Computed values

Within r2SCAN, Mg2SiS4 (space group Pnma) is found to have a formation energy from the elements of -1.2 eV per atom.
Within PET-OMAD-S (machine-learned potential), HfTiC2 (space group I41/amd) is found to have a min. optical phonon freq. at Γ (imag. as negative) of 164.2 cm^-1.
Within G0W0@r²SCAN, InMgCl3 (space group Pnma) (gap: G0W0, wavelength: 230, thickness: 500) is found to have a calculated G0W0 band gap to which the spectrum is shifted of 3.86 eV and a calculated QP gap at the G0W0 level of 3.86 eV.
Within WC, hexagonal ReB2 (space group P6_3/mmc) (+1% [0001] uniaxial strain) is found to have an electronic DOS in a window of about ±0.2 eV centered on the Fermi energy of 0.219 states/eV per atom.